Computed values

| Compound | Symmetry | Functional | Result |
|---|---|---|---|
| LaScPt2Al | I-4m2, No. 119 | r²SCAN | main component Vzz of the EFG tensor at La 11.3 ×10²¹ V/m²; EFG asymmetry parameter η at the La site 0.00; La quadrupolar coupling constant CQ (absolute value) 56.4 MHz; maximum lanthanum nuclear quadrupole resonance (NQR) frequency 12.1 MHz; main component Vzz of the EFG tensor at Sc 2.68 ×10²¹ V/m²; EFG asymmetry parameter η at the Sc site 0.00 |
| MnTe2 | Pnnm, No. 58 | r²SCAN | main component Vzz of the EFG tensor at Mn 0.91 ×10²¹ V/m²; EFG asymmetry parameter η at the Mn site 0.53; Mn quadrupolar coupling constant CQ (absolute value) 7.29 MHz; maximum manganese nuclear quadrupole resonance (NQR) frequency 2.08 MHz; main component Vzz of the EFG tensor at Te 66.1 ×10²¹ V/m²; EFG asymmetry parameter η at the Te site 0.13 |
| LiAuCm4O8 | Cmmm, No. 65 | r²SCAN | main component Vzz of the EFG tensor at Li 0.33 ×10²¹ V/m²; EFG asymmetry parameter η at the Li site 0.00; Li quadrupolar coupling constant CQ (absolute value) 0.323 MHz; maximum lithium nuclear quadrupole resonance (NQR) frequency 0.162 MHz |
| K4Ru(NO2)6 | R-3 | r²SCAN | main component Vzz of the EFG tensor at Ru 0.47 ×10²¹ V/m²; EFG asymmetry parameter η at the Ru site 0.00; Ru quadrupolar coupling constant CQ (absolute value) 5.21 MHz; maximum ruthenium nuclear quadrupole resonance (NQR) frequency 1.56 MHz; main component Vzz of the EFG tensor at N -8.21 ×10²¹ V/m²; EFG asymmetry parameter η at the N site 0.22 |
| MgHf4InC2 | P-6m2, No. 187 | r²SCAN | main component Vzz of the EFG tensor at Mg -2.72 ×10²¹ V/m²; EFG asymmetry parameter η at the Mg site 0.00; Mg quadrupolar coupling constant CQ (absolute value) 13.1 MHz; maximum magnesium nuclear quadrupole resonance (NQR) frequency 3.92 MHz; main component Vzz of the EFG tensor at In -26.2 ×10²¹ V/m²; EFG asymmetry parameter η at the In site 0.00 |
| (NS2)(AsF6) | C2/m, No. 12 | r2SCAN+rVV10 | main component Vzz of the EFG tensor at As -0.96 ×10²¹ V/m²; EFG asymmetry parameter η at the As site 0.17; As quadrupolar coupling constant CQ (absolute value) 7.20 MHz; maximum arsenic nuclear quadrupole resonance (NQR) frequency 3.62 MHz; main component Vzz of the EFG tensor at N -0.64 ×10²¹ V/m²; EFG asymmetry parameter η at the N site 0.42 |
| La2Pt6CuB | R-3m | r²SCAN | main component Vzz of the EFG tensor at La 3.69 ×10²¹ V/m²; EFG asymmetry parameter η at the La site 0.00; La quadrupolar coupling constant CQ (absolute value) 18.4 MHz; maximum lanthanum nuclear quadrupole resonance (NQR) frequency 3.94 MHz; main component Vzz of the EFG tensor at Cu -6.48 ×10²¹ V/m²; EFG asymmetry parameter η at the Cu site 0.00 |
| Cs3ZnBr5 | I4/mcm, No. 140 | r2SCAN+rVV10 | main component Vzz of the EFG tensor at Zn -0.33 ×10²¹ V/m²; EFG asymmetry parameter η at the Zn site 0.00; Zn quadrupolar coupling constant CQ (absolute value) 0.987 MHz; maximum zinc nuclear quadrupole resonance (NQR) frequency 0.296 MHz |
| YAu3 | P6_3/mmc, No. 194 | r²SCAN | main component Vzz of the EFG tensor at Y -2.41 ×10²¹ V/m²; EFG asymmetry parameter η at the Y site 0.00 |
| AgZnF3 | R-3, No. 148 | r²SCAN | main component Vzz of the EFG tensor at Ag -1.54 ×10²¹ V/m²; EFG asymmetry parameter η at the Ag site 0.00; main component Vzz of the EFG tensor at Zn 0.53 ×10²¹ V/m²; EFG asymmetry parameter η at the Zn site 0.00; Zn quadrupolar coupling constant CQ (absolute value) 1.56 MHz; maximum zinc nuclear quadrupole resonance (NQR) frequency 0.469 MHz |
| Y4RuIn | F-43m, No. 216 | r²SCAN | main component Vzz of the EFG tensor at Ru 6.74 ×10²¹ V/m²; EFG asymmetry parameter η at the Ru site 0.00; Ru quadrupolar coupling constant CQ (absolute value) 74.9 MHz; maximum ruthenium nuclear quadrupole resonance (NQR) frequency 22.5 MHz; main component Vzz of the EFG tensor at In 9.67 ×10²¹ V/m²; EFG asymmetry parameter η at the In site 0.00 |
| YV2B6 | P6/mmm, No. 191 | r²SCAN | main component Vzz of the EFG tensor at B -0.75 ×10²¹ V/m²; EFG asymmetry parameter η at the B site 0.58; B quadrupolar coupling constant CQ (absolute value) 0.741 MHz; maximum boron nuclear quadrupole resonance (NQR) frequency 0.391 MHz |
| Na3Ac2UTe6 | C2/m, No. 12 | r2SCAN+rVV10 | main component Vzz of the EFG tensor at Ac 3.67 ×10²¹ V/m²; EFG asymmetry parameter η at the Ac site 0.43 |
| Li7Sr2CuN4 | Imm2, No. 44 | r²SCAN | main component Vzz of the EFG tensor at Cu -8.99 ×10²¹ V/m²; EFG asymmetry parameter η at the Cu site 0.05; Cu quadrupolar coupling constant CQ (absolute value) 47.8 MHz; maximum copper nuclear quadrupole resonance (NQR) frequency 23.9 MHz |
| TiW2B2 | P4/mbm, No. 127 | r²SCAN | main component Vzz of the EFG tensor at Ti -2.19 ×10²¹ V/m²; EFG asymmetry parameter η at the Ti site 0.00; Ti quadrupolar coupling constant CQ (absolute value) 13.1 MHz; maximum titanium nuclear quadrupole resonance (NQR) frequency 2.80 MHz; main component Vzz of the EFG tensor at W -6.07 ×10²¹ V/m²; EFG asymmetry parameter η at the W site 0.04 |
| La8SnAs5 | I-4, No. 82 | r2SCAN+rVV10 | main component Vzz of the EFG tensor at Sn 0.25 ×10²¹ V/m²; EFG asymmetry parameter η at the Sn site 0.00 |
| PbBOF3 | P21/c | r2SCAN+rVV10 | main component Vzz of the EFG tensor at O 8.73 ×10²¹ V/m²; EFG asymmetry parameter η at the O site 0.87; O quadrupolar coupling constant CQ (absolute value) 5.40 MHz; maximum oxygen nuclear quadrupole resonance (NQR) frequency 1.46 MHz |
| C20H16ClNO | P-1 | r2SCAN+rVV10 | main component Vzz of the EFG tensor at O -17.1 ×10²¹ V/m²; EFG asymmetry parameter η at the O site 0.23; O quadrupolar coupling constant CQ (absolute value) 10.6 MHz; maximum oxygen nuclear quadrupole resonance (NQR) frequency 3.14 MHz; main component Vzz of the EFG tensor at N -10.7 ×10²¹ V/m²; EFG asymmetry parameter η at the N site 0.23 |
| Ra3HfSn2O9 | P-3m1 | r²SCAN | main component Vzz of the EFG tensor at Hf 0.50 ×10²¹ V/m²; EFG asymmetry parameter η at the Hf site 0.00; Hf quadrupolar coupling constant CQ (absolute value) 41.0 MHz; maximum hafnium nuclear quadrupole resonance (NQR) frequency 8.79 MHz; main component Vzz of the EFG tensor at Sn 0.112 ×10²¹ V/m²; EFG asymmetry parameter η at the Sn site 0.00 |
| La2TiPd3Sn4 | P-4m2, No. 115 | r²SCAN | main component Vzz of the EFG tensor at La 4.38 ×10²¹ V/m²; EFG asymmetry parameter η at the La site 0.80; La quadrupolar coupling constant CQ (absolute value) 21.8 MHz; maximum lanthanum nuclear quadrupole resonance (NQR) frequency 4.35 MHz; main component Vzz of the EFG tensor at Ti -0.91 ×10²¹ V/m²; EFG asymmetry parameter η at the Ti site 0.00 |
| ZrSb4O12 | I4/mmm, No. 139 | r²SCAN | main component Vzz of the EFG tensor at Zr -3.83 ×10²¹ V/m²; EFG asymmetry parameter η at the Zr site 0.00; Zr quadrupolar coupling constant CQ (absolute value) 16.3 MHz; maximum zirconium nuclear quadrupole resonance (NQR) frequency 4.88 MHz; main component Vzz of the EFG tensor at Sb -11.9 ×10²¹ V/m²; EFG asymmetry parameter η at the Sb site 0.58 |
| Sr5Zn2Bi5 | C2/m, No. 12 | r2SCAN+rVV10 | main component Vzz of the EFG tensor at Zn 5.02 ×10²¹ V/m²; EFG asymmetry parameter η at the Zn site 0.40; Zn quadrupolar coupling constant CQ (absolute value) 14.8 MHz; maximum zinc nuclear quadrupole resonance (NQR) frequency 4.32 MHz |
| SrTaSbO6 | P-31c | r²SCAN | main component Vzz of the EFG tensor at Sr -1.72 ×10²¹ V/m²; EFG asymmetry parameter η at the Sr site 0.00; Sr quadrupolar coupling constant CQ (absolute value) 12.7 MHz; maximum strontium nuclear quadrupole resonance (NQR) frequency 2.11 MHz; main component Vzz of the EFG tensor at Ta 11.2 ×10²¹ V/m²; EFG asymmetry parameter η at the Ta site 0.00 |
| YMnIrGe2 | I-4m2, No. 119 | r²SCAN | main component Vzz of the EFG tensor at Y -2.07 ×10²¹ V/m²; EFG asymmetry parameter η at the Y site 0.28; EFG asymmetry parameter η at the Mn site 0.93; Mn quadrupolar coupling constant CQ (absolute value) 6.88 MHz; maximum manganese nuclear quadrupole resonance (NQR) frequency 1.84 MHz |
| ordered Rb2Sn0.5Ge0.5Te3 | P1, No. 1 | r2SCAN+rVV10 | main component Vzz of the EFG tensor at Sn 10.4 ×10²¹ V/m²; EFG asymmetry parameter η at the Sn site 0.92; main component Vzz of the EFG tensor at Ge 6.95 ×10²¹ V/m²; EFG asymmetry parameter η at the Ge site 0.87; Ge quadrupolar coupling constant CQ (absolute value) 32.9 MHz; maximum germanium nuclear quadrupole resonance (NQR) frequency 5.14 MHz |
| NbW3Te6Se2 | Pmm2 | r2SCAN+rVV10 | main component Vzz of the EFG tensor at Nb -6.83 ×10²¹ V/m²; EFG asymmetry parameter η at the Nb site 0.87; Nb quadrupolar coupling constant CQ (absolute value) 52.8 MHz; maximum niobium nuclear quadrupole resonance (NQR) frequency 8.24 MHz; main component Vzz of the EFG tensor at Se -10.5 ×10²¹ V/m²; EFG asymmetry parameter η at the Se site 0.44 |
| RhIr6Pt | P4/mmm | r²SCAN | main component Vzz of the EFG tensor at Rh -0.59 ×10²¹ V/m²; EFG asymmetry parameter η at the Rh site 0.00 |
| LaZn2Al5 | Immm | r²SCAN | main component Vzz of the EFG tensor at La -3.49 ×10²¹ V/m²; EFG asymmetry parameter η at the La site 0.96; La quadrupolar coupling constant CQ (absolute value) 17.4 MHz; maximum lanthanum nuclear quadrupole resonance (NQR) frequency 3.36 MHz; main component Vzz of the EFG tensor at Zn 0.69 ×10²¹ V/m²; EFG asymmetry parameter η at the Zn site 0.47 |
| Sr3Al2Si3 | Cmcm | r²SCAN | main component Vzz of the EFG tensor at Al -0.34 ×10²¹ V/m²; EFG asymmetry parameter η at the Al site 0.95; Al quadrupolar coupling constant CQ (absolute value) 1.21 MHz; maximum aluminum nuclear quadrupole resonance (NQR) frequency 0.324 MHz |
| Zr2Ni | Pnma | r²SCAN | main component Vzz of the EFG tensor at Ni 2.84 ×10²¹ V/m²; EFG asymmetry parameter η at the Ni site 0.82; Ni quadrupolar coupling constant CQ (absolute value) 11.1 MHz; maximum nickel nuclear quadrupole resonance (NQR) frequency 6.16 MHz |
| SrCd2 | Imma | r²SCAN | main component Vzz of the EFG tensor at Sr 1.47 ×10²¹ V/m²; EFG asymmetry parameter η at the Sr site 0.20; Sr quadrupolar coupling constant CQ (absolute value) 10.8 MHz; maximum strontium nuclear quadrupole resonance (NQR) frequency 1.80 MHz; main component Vzz of the EFG tensor at Cd 5.50 ×10²¹ V/m²; EFG asymmetry parameter η at the Cd site 0.65 |
| ZnMnSiO4 | Cmcm, No. 63 | r2SCAN+U | main component Vzz of the EFG tensor at Zn -8.24 ×10²¹ V/m²; EFG asymmetry parameter η at the Zn site 0.86; Zn quadrupolar coupling constant CQ (absolute value) 24.3 MHz; maximum zinc nuclear quadrupole resonance (NQR) frequency 6.58 MHz; main component Vzz of the EFG tensor at Mn 2.35 ×10²¹ V/m²; EFG asymmetry parameter η at the Mn site 0.51 |